DFT results

r²SCAN+U+rVV10 gives KMn5Cl12 (P2_1/m) a unit cell volume (36 atoms) of 862.9 Å³.